First-principles data

Calculations on hexagonal Pb1 Pt1 Th1 (space group P-62m, no. 189) with r2SCAN meta-GGA yield a conventional cell volume (9 atoms) of 221.4 Å³.